DFT results

Formula	Symmetry	Method	Hole mass (in the ab plane) [m_e]	Hole mass (along c) [m_e]
ordered Ba$_{0.5}$Sr$_{0.5}$Te	P4/mmm	r2SCAN+rVV10	0.63	0.65